When Ti2Co7 (Fmmm) is calculated with r²SCAN, the magnetic moment is 9.45 μB per formula unit.

When CaZn2N2 (P-3m1) is calculated with r2SCANh, the magnetic moment is 0.00 μB per formula unit.

We ran r²SCAN on BaSiB2O6 (Cc) and found that its total magnetic moment per formula unit is 0.00 μ_B.

We ran r²SCAN on VW4C4N (P3m1) and found that its magnetic moment is 0.11 μB per formula unit.

When BaCaSi (P-62m) is calculated with r²SCAN, the magnetic moment is 0.00 μB/formula unit.

We ran GGA-PBEsol on CrCo7 (P-6m2) (remark: doubtful) and found that its magnetic moment is 6.79 μB/formula unit.

When BaCoO2H (P4/mmm) is calculated with SCAN+rVV10 (remark: another spin order may be lower), the total spin moment is 2.10 μB per formula unit.

We ran r²SCAN on Mg15Cd (P-6m2) and found that its total spin moment is 0.00 μB per formula unit.

We ran rev-vdW-DF2 on PbAuSiTe3 (C2/m) and found that its total magnetic moment per formula unit is 0.00 μB.

When CaSn2BrCl5 (Amm2) is calculated with r2SCAN+rVV10, the magnetic moment per formula unit is 0.00 μB.

We ran r2SCAN+rVV10 on Hf3Te2 (I4/mmm) and found that its total spin moment is 0.00 μB per formula unit.

We ran r2SCAN+rVV10 on Ti3B3N (Cmcm) and found that its magnetic moment is 0.00 μB/formula unit.

We ran r2SCAN+rVV10 on Cs2HgSnSe4 (P4_2/mcm) and found that its total magnetic moment per formula unit is 0.00 μB.

We ran optPBE-vdW on Mn2Ni12InGa (I4/mmm) (remark: another spin order may be lower) and found that its net magnetic moment is 10.33 μB per formula unit.

When LaPd7Cu5 (Imm2) is calculated with r²SCAN, the total spin moment per formula unit is 0.00 μB.

We ran N12 on FePtNi2Si5 (Imm2) and found that its magnetic moment per formula unit is 0.19 μB.

We ran HSE on Ca9Y2O12 (Cmcm) and found that its total spin moment per formula unit is 0.00 μB.

We ran r²SCAN on KHf4Zr2N7 (R-3m) and found that its total magnetic moment is 0.00 μB/formula unit.

When NpNi2 (R-3m) is calculated with r²SCAN, the magnetic moment per formula unit is 0.00 μB.

We ran r2SCAN+rVV10 on Eu3Bi2S6 (C2/m) (remark: the magnetic order is undecided) and found that its magnetic moment is 0.00 μB per formula unit.

When La6Ru3I2 (C2/m) is calculated with r²SCAN, the magnetic moment per formula unit is 0.00 μB.

When LiNiBr4 (I-4) is calculated with r²SCAN, the net magnetic moment is 0.00 μB per formula unit.

When Sr5Bi2O2 (Ima2) is calculated with r²SCAN, the total magnetic moment per formula unit is 0.00 μB.

We ran r²SCAN on ThZnPN (P4/nmm) and found that its net magnetic moment is 0.00 μB/formula unit.

We ran r²SCAN on Rb7CuF9 (P4/mmm) (remark: the magnetic order is undecided) and found that its magnetic moment is 1.00 μB per formula unit.

When Zn2MnWS6 (P1) is calculated with r2SCAN+rVV10, the total spin moment per formula unit is 0.00 μB.

We ran r2SCAN+U+rVV10 on Mn2WO7 (P21/c) and found that its magnetic moment is 0.00 μB/formula unit.

We ran HSE on GaSiP (P21) and found that its magnetic moment is 0.00 μB/formula unit.

When MnPt3O6 (Cmmm) is calculated with HSE (remark: not the ground state), the magnetic moment is 5.0 μB/formula unit.

We ran HSE on Ba8HfTi7O24 (I4mm) and found that its total magnetic moment is 0.00 μB/formula unit.

We ran r²SCAN on anti-CdCl2-type diyttrium carbide and found that its total spin moment is 0.31 μB/formula unit.

When Pt4NiGa (Cmmm) is calculated with v2-sregTM, the net moment per formula unit is 1.25 μB.